Computed values

## Y2MoO6(001) [P42/mnm, No. 136], Y-terminated, with 2 O beneath, from the bulk band edges
HSE results
surface IP: 4.79 eV

## silver(110) on lead fluoride (110)
r2SCAN+rVV10 results
smallest cross-interface atomic separation: 2.42 Å
dipole-induced potential shift at the interface: 0.871 eV

## Cs2UO2Cl4 [C2/m], +1.5% biaxial strain in the (010) plane
r²SCAN results
distance from Cs to its farthest first-shell neighbor: 3.887 Å
out-of-plane strain normal to (010): -1.175 %

## wurtzite CuH, holes in the valence band
r2SCAN+SOC results
remark: The undoped crystal's own electrons and holes change the coefficient by 10 μV/K or more up to 10¹⁸ per cm³ at 600 K and up to 10¹⁹ at 900 K, and the second set's often at heavier doping and lower temperature too. Those values hang on the gap, and on giving electrons and holes the same relaxation time. r2SCAN usually makes a gap too narrow. HSE06 gives these bands a gap of 1.46 eV
Seebeck coefficient (1e+18 cm⁻³ doping, 600 K): 637 μV K⁻¹
Seebeck coefficient (1e+19 cm⁻³ doping, 600 K): 461 μV K⁻¹
Seebeck coefficient (1e+20 cm⁻³ doping, 600 K): 271 μV K⁻¹
Seebeck coefficient (1e+21 cm⁻³ doping, 600 K): 118 μV K⁻¹